* Fe4O5 [Cmcm, No. 63]: HSEsol magnetic moment 4.58 μB/formula unit
* BiAuSe2 [P-3m1, No. 164]: HSEsol magnetic moment 0.00 μB/formula unit